{"compound": "tetragonal Au3Al2", "space_group": "I4/mmm", "method": "PET-OMAD-S (machine-learned potential)", "conventional cell volume (10 atoms) [Å³]": 162.0}
{"compound": "CaCd", "space_group": "Pnma", "method": "MACE-MPA-0 (machine-learned potential)", "conventional cell volume [Å³]": 240.4, "number of atoms in the cell": 8}